Task: estimate the r2SCAN with spin–orbit coupling result for La4O4Se2S [Amm2].
Answer: undoped conductivity over relaxation time (a, 900 K) 0.00022 ×10¹⁸ per Ω m s, undoped conductivity over relaxation time (b, 900 K) 3.4e-05 ×10¹⁸ per Ω m s and undoped conductivity over relaxation time (c, 900 K) 6.2e-06 ×10¹⁸ per Ω m s

Task: estimate the r²SCAN result for BaCuIn3 [I4mm].
Answer: states at the Fermi level 0.40 per eV per atom

Task: estimate the r2SCAN with HSE06 band edges result for a Si dopant on an Al site ($\mathrm{Si_{Al}}$) in InAl$_{7}$N$_{8}$ [Cm, No. 8] (Wyckoff site 4b, x = 0.25, y = 0.25, z = 0.5, at equilibrium with the host's decomposition phases).
Answer: formation energy with Fermi level at valence band top (charge +1) -2.28 eV and formation energy with Fermi level at valence band top (charge 0) 2.19 eV

Task: estimate the r²SCAN result for Co$_{2}$Ni [Cmcm, No. 63].
Answer: absorption of a small sphere in water (400 to 700 nm) 10 μm²/μm³ and absorption of a small sphere in water (700 to 1350 nm) 3.4 μm²/μm³